Crystal	Space group	System	Method	Remark	Result	experimental value
ZnInMoF6	P312	-	r²SCAN+U	-	elastic stiffness C11 69.8 GPa; elastic stiffness C12 43.3 GPa; elastic stiffness C13 27.2 GPa; elastic stiffness C33 36.1 GPa; elastic stiffness C44 10.3 GPa; elastic stiffness C15 -3.3 GPa	-
NbVO5	Pnma	Nb and V on each other's sites, charge: 0	DFT (r2SCAN)	-	site-exchange energy for two neighboring atoms 1.30 eV	-
CrRhPtPd	P4mm	+3% (100) biaxial strain	PBEsol+DMFT	-	largest paramagnetic-state d-shell local moment at long times 2.020 μB; max. instantaneous d moment 2.836 μB	-
Heusler Pd2ZrAl	Fm-3m	(111) face, a half layer of Al termination above Pd	DFT (r2SCAN)	-	outward displacement of the outermost Al atoms relative to the slab centre -0.34 Å	-
Ta2WMoSe8	P3m1	-	DFT (LDA)	-	calculated electronic band gap 0.00 eV	-
gamma-LiBO2	-	-	DFT (r2SCAN)	signs depend on the cell's orientation	nonlinear optical coefficient d14 0.64 pm/V	-
MgF2	Pbcn	-	DFT (r2SCAN)	-	formation energy from the elements -3.83 eV atom⁻¹	MgF2 (sellaite, P42/mnm): formation enthalpy -1124.2 kJ/mol (298 K)
RbNpI4	P-1	-	r²SCAN+rVV10	-	formation energy from the elements -1.46 eV atom⁻¹	-
AgAlGeSe4	I-4	-	r²SCAN+rVV10	-	average phonon frequency of the Ag atoms 78 cm^-1; average phonon frequency of the Al atoms 305 cm^-1; average phonon frequency of the Ge atoms 201 cm^-1; average phonon frequency of the Se atoms 149 cm^-1	-
CaSn	Cmcm	(001) face, CaSn termination above CaSn	DFT (r2SCAN)	-	surface energy per unit area 0.64 J m-2	-
TiRuSi	Pnma	uniaxial strain ε = +2% along [010]	DFT (LDA)	doubtful: the average over energy may be far from the value at the Fermi level itself, and can even change the other way	DOS near EF (about ±0.4 eV) 0.571 states/eV per atom	-
BaV2SiO8	P-3	at 600 K	DFT (r2SCAN)	-	median mean free path of heat-carrying phonons 1.2 nm; median heat-carrier speed 2.6 km s⁻¹; median phonon lifetime (heat-carrying modes) 0.47 ps	-
WNi4	I4/m	-	hybrid DFT (HSE06)	-	lowest zone-center optical phonon frequency (negative if imaginary) 164.7 cm^-1	-
Ga(010) on a MnP-type NiGe(011) substrate	-	-	r²SCAN+rVV10	-	interfacial separation 1.23 Å	-
ScTi2CrO6	R3	-	MS0	doubtful	maximum atom-resolved spin moment 2.728 μB	-
C16H28N2O2Zn	C2	-	HSE06+D3	-	calculated electronic band gap 3.96 eV	-